{"compound": "anosovite-type tritantalum pentanitride", "method": "PBE+D3", "maximum Gamma-point phonon wavenumber with the LO-TO correction [cm⁻¹]": 937}